DFT-r2SCAN run on Ba2AgTeO6 in I4/m finished: volume = 14.8 A^3/atom